Computed values

* MnO$_{6}$Sc$_{2}$Sn in R3, No. 146, (10$\bar{1}$4) face, top layer O, then 2 O, from the bulk band edges: DFT-HSE06 surface ionization energy 6.66 eV
* S$_{2}$TeY$_{2}$ in Immm, No. 71, (011) face: r²SCAN+rVV10 surface ionization energy 5.93 eV
* Cs6AlSb3 in P21/m, (010) surface, 9.7 Å film: DFT-PBEsol surface ionization energy 2.27 eV
* Na2Zn2O3 in P21/c, (010) surface, ending in Na over Zn, from the bulk band edges: DFT-HSE06 surface ionization energy 4.70 eV
* BeHgS$_{2}$ in Pna2$_{1}$, No. 33, (110) face, top layer HgS, then HgS, from the bulk band edges: DFT-HSE06 surface ionization energy 6.36 eV
* NiO$_{6}$V$_{2}$ in P$\bar{1}$, No. 2, (010) face: r²SCAN+U surface ionization energy 7.80 eV
* CdMgTe$_{2}$ in Cm, No. 8, (30$\bar{1}$) face, top layer CdMgTe2, then CdMgTe2, from the bulk band edges: DFT-HSE06 surface ionization energy 6.07 eV
* T′-La2CuO4 in I4/mmm, (001) surface, ending in half a plane of CuO2 over La, from the bulk band edges: DFT-r2SCAN surface ionization energy 6.05 eV
* Cl$_{6}$CsInZn in P312, No. 149, (11$\bar{2}$0) face, 12.9 Å film: DFT-HSE06 surface ionization energy 8.28 eV
* BaCs$_{2}$S$_{4}$Sn$_{2}$ in C2/m, No. 12, (010) face, 8.3 Å film: DFT-HSE06 surface ionization energy 3.78 eV
* Rb2C6O4Br2·2H2O in P21/c, (11-1) surface, ending in Br (out of BrH) over half a plane of Rb2O2, H (out of BrH) and OH, from the bulk band edges: r²SCAN+rVV10 surface ionization energy 4.89 eV
* CsAgZrS3 in P21/m, (10-1) surface: DFT-r2SCAN surface ionization energy 2.09 eV
* K2Se5 in C2/m, (010) surface, 12.4 Å film: DFT-HSE06 surface ionization energy 4.78 eV
* Ga2Te in P42/ncm, (113) surface: DFT-r2SCAN surface ionization energy 4.14 eV
* PbTe$_{2}$ in Pa$\bar{3}$, No. 205, (001) face, 11.4 Å film: r²SCAN+rVV10 surface ionization energy 4.39 eV
* O$_{7}$SeTe$_{2}$ in Pmn2$_{1}$, No. 31, (110) face, top layer O, then O and O, from the bulk band edges: r²SCAN+rVV10 surface ionization energy 7.60 eV
* GaO$_{6}$SbSr$_{2}$ in Fm$\bar{3}$m, No. 225, (111) face, top layer half a layer of Ga, then SrO$_{3}$, from the bulk band edges: DFT-r2SCAN surface ionization energy 5.06 eV
* AlIn$_{4}$P$_{3}$Sb$_{2}$ in I$\bar{4}$m2, No. 119, (100) face, 4.3 Å film: BEEF-vdW surface ionization energy 4.93 eV
* 51R-SiC in R3m, (01-12) surface, ending in half a plane of Si2C2 over SiC (out of Si3C3), Si4C4 (out of Si5C5), Si3C2 (out of Si3C3) and Si2C2, from the bulk band edges: DFT-r2SCAN surface ionization energy 5.88 eV; vs expt.: SiC (phase not stated): surface ionisation energy 6.5 eV (approximate value)
* Cs2Al2P2S in C2/m, (110) surface, 11.2 Å film: HISS+SOC surface ionization energy 3.79 eV
* HgTe$_{3}$Zn$_{2}$ in Cc, No. 9, (010) face, top layer HgZnTe$_{2}$, then Te, from the bulk band edges: DFT-HSE06 surface ionization energy 5.53 eV
* Cu$_{2}$O$_{12}$Ti$_{5}$ in P2$_{1}$/c, No. 14, (100) face: r²SCAN+U+rVV10 surface ionization energy 6.17 eV
* monoclinic Lu$_{2}$O$_{3}$ in C2/m, No. 12, (100) face, 17.9 Å film: DFT-HSE06 surface ionization energy 6.28 eV
* AgFeS2 in I-42d, (101) surface, ending in Ag over S, from the bulk band edges: DFT-r2SCAN surface ionization energy 5.89 eV
* AsNSr$_{2}$Zn in P2$_{1}$/m, No. 11, (100) face, 19.5 Å film: PBEsol+U surface ionization energy 2.27 eV
* BiLa$_{3}$O$_{7}$ in Cmcm, No. 63, (011) face, top layer 2 O, then O and 2 O, from the bulk band edges: DFT-r2SCAN surface ionization energy 6.04 eV
* Ag$_{2}$O$_{8}$PdS$_{2}$ in P$\bar{1}$, No. 2, (001) face, top layer O, then AgO, from the bulk band edges: DFT-r2SCAN surface ionization energy 6.49 eV
* LaNiSb in F$\bar{4}$3m, No. 216, (110) face, top layer LaNiSb, then LaNiSb, from the bulk band edges: DFT-HSE06 surface ionization energy 3.45 eV
* F$_{6}$MnSi in R$\bar{3}$, No. 148, (10$\bar{1}$4) face, top layer F, then F and MnSiF$_{2}$, from the bulk band edges: r²SCAN+U surface ionization energy 8.50 eV
* BaPbHgO2Br2 in Cm, (010) surface, 8.2 Å film: DFT-HSE06 surface ionization energy 5.91 eV
* F$_{5}$K$_{2}$PdRb in P4/mbm, No. 127, (101) face, top layer F, then F, RbPd (out of RbPdF) and F, from the bulk band edges: DFT-HSE06 surface ionization energy 7.89 eV
* Cd$_{3}$Mg$_{2}$S$_{2}$Se$_{3}$ in Cm, No. 8, (010) face, 8.4 Å film: PBEsol+D3(BJ) surface ionization energy 6.04 eV